Computed values

Mn3GaN (manganese gallium nitride) (Pm-3m, no. 221)
functional: r²SCAN
magnetic moment: 3.46 μB per formula unit

rock-salt manganese sulfide
functional: vdW-DF-cx
remark: in its own antiferromagnetic order
magnetic moment: 0.00 μB per formula unit

SmAgO2 (R-3m, no. 166)
functional: r²SCAN
remark: 4f moments left out
magnetic moment: 0.00 μB per formula unit

Li2TiSiO5 (P-1)
functional: PBEsol
magnetic moment: 0.00 μB per formula unit

Zr30In4BCBi18 (P31m, no. 157)
functional: r²SCAN
magnetic moment: 0.00 μB per formula unit

TaNi2Au (I-4m2, no. 119)
functional: r²SCAN
magnetic moment: 0.27 μB per formula unit

TiAl (Fd-3m)
functional: PBEsol
remark: another spin order may be lower
magnetic moment: 1.15 μB per formula unit

SrMgSi4O10 (P4/ncc, no. 130)
functional: r²SCAN
magnetic moment: 0.00 μB per formula unit

ScHf2V (Pmm2)
functional: r²SCAN
remark: another spin order may be lower
magnetic moment: 1.68 μB per formula unit

SrPdSn (Pnma, no. 62)
functional: r²SCAN
magnetic moment: 0.00 μB per formula unit

C13H11CuN3O2S (P-1, no. 2)
functional: r2SCAN+rVV10
magnetic moment: 1.00 μB per formula unit

PtRhCo2 (R-3m, no. 166)
functional: PBE
remark: another spin order may be lower
magnetic moment: 4.67 μB per formula unit

RbCu2(SO4)2(OH)·H2O (Cm, no. 8)
functional: r2SCAN+U
magnetic moment: 0.00 μB per formula unit

LaCu (Cmcm, no. 63)
functional: r²SCAN
magnetic moment: 0.2 μB per formula unit

Zr7RhCdIn (P4/mmm, no. 123)
functional: r²SCAN
magnetic moment: 0.00 μB per formula unit

Ca2PrPd3 (Cmmm, no. 65)
functional: r2SCAN+rVV10
remark: 4f moments left out
magnetic moment: 0.00 μB per formula unit

CuMnTeI (I212121)
functional: r²SCAN
magnetic moment: 0.00 μB per formula unit

Sc2Cr3O12 (scandium chromate) (P-1, no. 2)
functional: r2SCAN+rVV10
magnetic moment: 0.00 μB per formula unit

MnSnS4 (P2/m, no. 10)
functional: r2SCAN+rVV10
remark: other calculations of this phase find no net moment
magnetic moment: 2.93 μB per formula unit

Ti2NbN3 (P-3m1)
functional: r²SCAN
magnetic moment: 0.00 μB per formula unit

Ta2WC2 (P4/nmm, no. 129)
functional: r²SCAN
magnetic moment: 0.00 μB per formula unit

TaNb2MoCo8 (R3m, no. 160)
functional: PBEsol
remark: doubtful; another spin order may be lower
magnetic moment: 0.57 μB per formula unit

Mn4AuAl5 (P4/mmm, no. 123)
functional: TASK
remark: another spin order may be lower
magnetic moment: 12.55 μB per formula unit

Ti4TaCo5 (P4/mmm)
functional: r²SCAN
magnetic moment: 5.48 μB per formula unit

NaCa(BF4)3 (P312, no. 149)
functional: r2SCAN+rVV10
magnetic moment: 0.00 μB per formula unit

CaGe3 (R-3m, no. 166)
functional: r2SCAN+rVV10
magnetic moment: 0.00 μB per formula unit

Hf6MnAs2 (P-62m)
functional: r2SCAN+rVV10
remark: doubtful; other calculations of this phase find no net moment
magnetic moment: 2.37 μB per formula unit

TbPtSb (F-43m)
functional: LDA (VWN)
remark: other calculations of this phase find no net moment
magnetic moment: 5.98 μB per formula unit

La5Ge3 (P63/mcm, no. 193)
functional: BEEF-vdW
magnetic moment: 0.00 μB per formula unit

Ni15Ge2O19 (P-31m)
functional: r2SCAN+U
remark: the magnetic order is undecided
magnetic moment: 6.00 μB per formula unit

HfTiVSe6 (Cm, no. 8)
functional: r2SCAN+SOC
remark: another spin order may be lower
magnetic moment: 1.32 μB per formula unit

Ag31(TeI)(SO4)8Te7 (P1, no. 1)
functional: r2SCANh
magnetic moment: 0.00 μB per formula unit